[r²SCAN+D4] RbZn2BO3Br2 (R32): electron effective mass m* = 0.44 mₑ
[LDA] GeIBr2 (C2/m): electron effective mass m* = 0.89 mₑ
[vdW-DF] sodium trichlorostannate (R3c): electron effective mass m* = 1.24 mₑ
[GGA-PBEsol] Mg2CdAs2O8 (P-1), on the lattice of Mg2CuAs2O8 (remark: doubtful): electron effective mass m* = 0.37 mₑ
[r²SCAN+rVV10] C16H13BrN4O4S (P-1): electron effective mass m* = 16.00 mₑ
[r²SCAN] CsTaOBrCl3 (P1) (remark: doubtful): electron effective mass m* = 2.75 mₑ
[r²SCAN] BiPtO3 (P21/m): electron effective mass m* = 1.50 mₑ
[r²SCAN+U] CaTi2O4 (I41/a): electron effective mass m* = 2.40 mₑ
[r²SCAN+rVV10] Mo3Se2S4 (P3m1): electron effective mass m* = 0.66 mₑ
[LDA] elemental nitrogen (P63/mmc), +1% (0001) biaxial strain: electron effective mass m* = 1.62 mₑ
[r²SCAN] Be4ZnTe5 (I-4m2): electron effective mass m* = 0.38 mₑ
[r²SCAN+rVV10] RbSrTaS4 (P21/m): electron effective mass m* = 1.30 mₑ
[r²SCAN] CaNbSi2O7 (C2): electron effective mass m* = 6.10 mₑ
[r²SCAN+U] Ba2Co9O14 (R-3): electron effective mass m* = 2.10 mₑ
[r²SCAN] anhydrous zinc sulfate (F-43m): electron effective mass m* = 0.53 mₑ
[r²SCAN+U] Pr4V5Si4O22 (P-1): electron effective mass m* = 1.70 mₑ
[EV93] NaLiCdO2 (C2/m): electron effective mass m* = 0.37 mₑ
[r²SCAN] TlIO4 (I41/a): electron effective mass m* = 0.86 mₑ
[r²SCAN+rVV10] Tl3La2UTe6 (C2/m): electron effective mass m* = 0.81 mₑ
[r²SCAN] La2MgIrO6 (P21/c): electron effective mass m* = 3.80 mₑ
[r²SCAN+rVV10] Cd3(TeO3)2Cl2 (C2/m): electron effective mass m* = 0.79 mₑ
[WC] LaScCN2O2 (P3m1) (remark: doubtful): electron effective mass m* = 1.60 mₑ
[r²SCAN] Li5BiO5 (C2/m): electron effective mass m* = 0.60 mₑ
[TPSS] Al3PAs2 (I-4m2) (remark: doubtful): electron effective mass m* = 0.32 mₑ
[rev-vdW-DF2] Ca3SnO5 (I4/mcm): electron effective mass m* = 0.38 mₑ
[r²SCAN] HP2-silicon(IV) sulfide (P21/c): electron effective mass m* = 0.99 mₑ
[r²SCAN+rVV10] Cs3La2BiSe6 (C2/m): electron effective mass m* = 0.68 mₑ
[r²SCAN+U] CrWO4 (Cmmm): electron effective mass m* = 0.68 mₑ
[r²SCAN] LiZnBN2 (I-4m2): electron effective mass m* = 0.43 mₑ
[r²SCAN] NaTlGeF6 (P312): electron effective mass m* = 0.66 mₑ
[r²SCAN+U] Pb2MnWO6 (Fm-3m): electron effective mass m* = 1.20 mₑ
[SOGGA] Pb2GeTe3 (Immm) (remark: doubtful: the gap is so narrow that the bands may be inverted): electron effective mass m* = 0.11 mₑ